DFT results

With DFT-PBEsol, we obtain for monoclinic In3PAsSb (Cm) a volume of the conventional unit cell (12 atoms) of 350.2 Å³. With DFT-HSE06, we obtain for tetragonal BeCu2SnS4 (I-4) a volume of the conventional unit cell of 297.3 Å³, a number of atoms in the cell of 16 and a volume per atom of 18.58 Å³. With DFT-r2SCAN, we obtain for monoclinic LaBiSb4 (P21/m) a volume of the conventional unit cell of 390.4 Å³ and a number of atoms in the cell of 12. With DFT-r2SCAN, we obtain for trigonal Cs2TcF6 (P-3m1) a volume of the conventional unit cell of 169.5 Å³ and a number of atoms in the cell of 9. Calculations on tetragonal CuGeAs2 (I-42d) with DFT-r2SCAN yield a volume of the conventional unit cell (Z = 4) of 340.0 Å³. With PET-OMat-S (machine-learned potential), we obtain for hexagonal zinc oxide (P63mc) a volume of the conventional unit cell (12 atoms) of 148.8 Å³. Calculations on monoclinic YCuSnS3 (P21/m) with SG4 yield a volume of the conventional unit cell of 243.9 Å³ and a number of formula units Z of 2. Calculations on Fe4TiMnO8 (Imm2) with PBE+U yield a volume of the conventional unit cell (28 atoms) of 322.8 Å³. With r2SCAN+rVV10, we obtain for trigonal AgBiSnS3 (P3m1) a volume of the conventional unit cell (Z = 1) of 137.3 Å³. Calculations on Ti3MoSi2 (Fmm2) with DFT-PBEsol yield a volume of the conventional unit cell (24 atoms) of 354.6 Å³. Calculations on cubic HfFe2Ge (Fm-3m) with M06-SX yield a volume of the conventional unit cell of 207.8 Å³ and a number of formula units Z of 4. Calculations on BaCa2O3 (P21/m) with DFT-r2SCAN yield a volume of the conventional unit cell (Z = 8) of 769.4 Å³. With Stillinger-Weber (force field), we obtain for monoclinic HgZn2Te3 (Cc) a volume of the conventional unit cell of 721.1 Å³, a number of atoms in the cell of 24 and a volume per atom of 30.05 Å³. Calculations on trigonal In3AlN4 (P3m1) with GFN1-xTB (tight binding) yield a volume of the conventional unit cell of 129.0 Å³ and a number of formula units Z of 1. Calculations on MoAl (P4/nmm) with DFT-r2SCAN yield a volume of the conventional unit cell (Z = 2) of 61.12 Å³ and a volume per atom of 15.28 Å³. With HSE12s, we obtain for orthorhombic Na4Cu2PSb (Amm2) a volume of the conventional unit cell (16 atoms) of 359.1 Å³.